Simulation summary

* chalcopyrite magnesium silicon diphosphide, point defect Li_Mg, in the growth regime where the defect forms most readily: r2SCAN with HSE06 band edges (remark: further charges may be stable) formation energy with Fermi level in mid gap 0.65 eV
* MgIr4Si6 [I-42m, #121]: r2SCAN unscreened plasma energy of free electrons 3.22 eV, least unscreened plasma energy over polarisations 1.69 eV, lowest plasmon 21.25 eV, sunlight absorbed by an opaque piece 59 %, daylight through a 10 nm film 44 %, width of hyperbolic range 0.00 eV
* RhInGa [Pnma, #62]: r2SCAN interband ε2 (0.5 eV) 33, interband ε2 (0.75 eV) 21, interband ε2 (1 eV) 21, interband ε2 (1.25 eV) 19, interband ε2 (1.5 eV) 18, interband ε2 (2 eV) 18
* CoNi5O8 [F-43m, #216], biaxially strained by -1% in the (111) plane: PBEsol (remark: doubtful) density of states within about 0.4 eV of the Fermi level 0.468 states/eV per atom, spin polarisation near the Fermi level -76.38 %, largest spin moment on one atom 2.213 μB, energy relative to the unstrained cell 1.896 meV/atom, mean in-plane stress, positive in tension -3.100 GPa
* C12H12CoN10O2S2 [P21/c]: r2SCAN+rVV10 mean Bader basin volume (Co) 9.1 Å³, mean Bader basin volume (C) 9.2 Å³, mean Bader basin volume (O) 17.7 Å³, mean Bader basin volume (N) 14.5 Å³, mean Bader basin volume (H) 4.7 Å³, mean Bader basin volume (S) 31.7 Å³
* spinel Y2CdSe4 [Fd-3m, #227], at T = 300 K: r2SCAN+rVV10 cubic forces at classical thermal displacements percent of harmonic 21, four phonon percent of heat carrying phonons scattering 12, tunnelling percent of conductivity 5
* NiRhAuSn [F-43m, #216]: r2SCAN volume 15.4 Å³ per atom
* CaMgPCl [R-3m, #166]: r2SCAN+D3(BJ) hole mass (harmonic mean over directions) 0.672 m_e
* cubic AuCaBi: HSE06 lowest optical phonon at the zone centre (negative if imaginary) 83.60 cm⁻¹
* SrYAu2Al2 [Pmn21, #31]: r2SCAN+rVV10 (remark: doubtful: it includes the strain energy of another functional's geometry) formation energy -0.74 eV per atom
* Sr3Cu2Sb4 [C2/m, #12]: r2SCAN+rVV10 electrons per atom (filled shells, Cu 3d) 9.8, band centre from the Fermi level (filled shells, Cu 3d) -3.35 eV, electrons per atom (filled shells, Sb 5s) 1.7, band centre from the Fermi level (filled shells, Sb 5s) -9.67 eV, electrons per atom (filled shells, Sb 5p) 4.3, band centre from the Fermi level (filled shells, Sb 5p) -2.89 eV
* Rb2SnAsH [P21/m]: r2SCAN + SOC valence spin splitting 0.00 meV, valence spin splitting coefficient α 0.00 eV Å, conduction spin splitting 0.00 meV, conduction spin splitting coefficient α 0.00 eV Å
* MgZn5TeSSe4 [Cm]: HSE06 (remark: doubtful: it includes the strain energy of another functional's geometry) energy of mixing from MgZn5S2Se4 and MgZn5Te2Se4 in the Cm structure 18.79 meV/atom
* SnVI4 [C2/m, #12]: r2SCAN + SOC spin magnetisation 0.16 T
* Mg3SeS2 [Cmc21, #36], gap: HSE06, wavelength: 589, thickness: 500: r2SCAN with independent particles and HSE06's gap spread of the onset of absorption between polarisations 0.13 eV, absorption coefficient at 589 nm 0.00 per μm, limiting solar efficiency of a film 500 nm thick 0.0 %, electronic permittivity by independent particles 4.04, Abbe number 22.3
* Zr8W [I4/mmm, #139], biaxially strained by +1% in the (001) plane: PBEsol volume 21.4 Å³ per atom